Calculated properties

When orthorhombic CuSn3O4 in Amm2, #38 is calculated with DFT (LDA), the volume of the unit cell is 262.8 Å³, the number of formula units Z is 2 and the volume per atom is 16.43 Å³. We ran DFT (r2SCAN) on monoclinic Ti4VNbSi2C8 in Pm, #6 and found that its volume of the unit cell (16 atoms) is 196.5 Å³ and its volume per atom is 12.28 Å³. We ran DFT (r2SCAN) on rhombohedral Cu5Co13Y6 in R-3m, #166 and found that its volume of the unit cell (hexagonal axes, Z = 3) is 1069 Å³. When tetragonal Pb4AuRh in I422, #97 is calculated with MACE-MPA-0 (machine-learned potential), the volume of the unit cell is 296.0 Å³ and the number of atoms in the cell is 12. We ran DFT (r2SCAN) on CaRuO3 in Pnma and found that its volume of the unit cell is 226.7 Å³ and its number of formula units Z is 4. We ran r2SCAN+D3(BJ) on CdI2-type nickel dioxide and found that its volume of the unit cell is 29.12 Å³ and its number of atoms in the cell is 3. When monoclinic CuCsPTe2Se in P2_1/c, #14 is calculated with DFT (r2SCAN), the volume of the unit cell is 781.0 Å³ and the number of atoms in the cell is 24. We ran DFT (r2SCAN) on Zr2NbGe2 in P4/mbm and found that its volume of the unit cell is 185.0 Å³, its number of atoms in the cell is 10 and its volume per atom is 18.50 Å³.